Computed values

According to r2SCAN, Mg3Ag3Au2 (No. 47) has a conventional cell volume of 140.5 Å³, a number of formula units Z of 1 and a volume per atom of 17.56 Å³. According to r2SCAN+D3(BJ), Te5Se (C2) has a unit cell volume of 395.4 Å³ and a number of atoms in the cell of 12. At the r2SCAN level, Cs2PaF7 (C2/c) shows a cell volume V (40 atoms) of 738.0 Å³. According to PBE, TmNi2Si2 (No. 139) has a volume of the unit cell (Z = 2) of 147.4 Å³. According to HSE06, W2Ta3Ni (No. 123) has a volume of the unit cell (6 atoms) of 95.81 Å³. According to r2SCAN, Sc2CuSi2 (No. 12) has a cell volume of 330.4 Å³ and a number of atoms in the cell of 20. At the r2SCAN level, Ba2Ti3O8 (No. 12) shows a unit-cell volume (26 atoms) of 375.4 Å³ and a volume per atom of 14.44 Å³. According to r2SCAN, FePdPt3 (No. 8) has a unit cell volume (10 atoms) of 147.5 Å³ and a volume per atom of 14.75 Å³. According to PBE0, CaFe2O4-type BaLa2O4 has a cell volume of 500.4 Å³, a number of atoms in the cell of 28 and a volume per atom of 17.87 Å³. According to r2SCAN, NiZnGa (No. 194) has a volume of the conventional unit cell (6 atoms) of 76.26 Å³. At the PBEsol level, In2Ga3Sc3N8 (No. 6) shows a unit cell volume of 213.9 Å³, a number of formula units Z of 1 and a volume per atom of 13.37 Å³. According to PBE0, α-LiAlO2 (R-3m) has a unit-cell volume (hexagonal axes) of 95.64 Å³ and a number of formula units Z of 3. At the r2SCAN level, Zn6Fe10S21 (No. 8) shows a unit-cell volume of 1461 Å³ and a number of formula units Z of 2. According to SCAN+rVV10, Hg5SeTe4 (No. 44) has a volume of the unit cell of 654.6 Å³, a number of formula units Z of 2 and a volume per atom of 32.73 Å³. At the HSE12 level, Eu2Pd2Ag (No. 15) shows a unit cell volume of 486.0 Å³ and a number of atoms in the cell of 20. At the r2SCAN level, MgZnIn2 (R-3m) shows a volume of the unit cell (hexagonal axes, 12 atoms) of 263.5 Å³.